Calculations on lithium strontium orthosilicate (space group I4̄2m) with r²SCAN+SOC yield a valence spin splitting of 0.00 meV and a conduction spin splitting of 0.00 meV. With r²SCAN+SOC, we obtain for NiSiSe3 (space group C2/m) a valence spin splitting of 0.00 meV, a valence spin splitting coefficient α of 0.00 eV Å, a conduction spin splitting of 0.00 meV and a conduction spin splitting coefficient α of 0.00 eV Å. With r²SCAN+SOC, we obtain for Fr₂OsO₂F₄ (space group C2/m) a valence spin splitting of 0.00 meV, a valence spin splitting coefficient α of 0.00 eV Å, a conduction spin splitting of 0.00 meV and a conduction spin splitting coefficient α of 0.00 eV Å. Calculations on SrCa₂SnTe₄ (space group P2/m) with r²SCAN+SOC yield a valence spin splitting of 0.00 meV, a valence spin splitting coefficient α of 0.00 eV Å, a conduction spin splitting of 0.00 meV and a conduction spin splitting coefficient α of 0.00 eV Å. With r²SCAN+SOC, we obtain for Li₅Cu(PO₄)₂ (space group Pm) a valence spin splitting of 4 meV, a valence spin splitting coefficient α of 0.05 eV Å and a conduction spin splitting of 0.00 meV. Calculations on RbKCdPb (space group Ama2) with r²SCAN+SOC yield a valence spin splitting of 41 meV and a conduction spin splitting of 11 meV. Calculations on Ba₄O₃ (space group P4̄3m) with r²SCAN+SOC yield a valence spin splitting of 0.00 meV, a valence spin splitting coefficient α of 0.06 eV Å and a conduction spin splitting of 0.00 meV. With r²SCAN+SOC, we obtain for Cs₆AuBr₂Cl₃ (space group C2/m) a valence spin splitting of 0.00 meV, a valence spin splitting coefficient α of 0.00 eV Å, a conduction spin splitting of 0.00 meV and a conduction spin splitting coefficient α of 0.00 eV Å. With r²SCAN+SOC, we obtain for LiSrSeCl (space group R3̄m) a valence spin splitting of 0.00 meV, a valence spin splitting coefficient α of 0.00 eV Å, a conduction spin splitting of 0.00 meV and a conduction spin splitting coefficient α of 0.00 eV Å. Calculations on Tl₂Sn(BO₃)₂ (space group R3̄m) with r²SCAN+SOC yield a valence spin splitting of 0.00 meV, a valence spin splitting coefficient α of 0.00 eV Å, a conduction spin splitting of 0.00 meV and a conduction spin splitting coefficient α of 0.00 eV Å.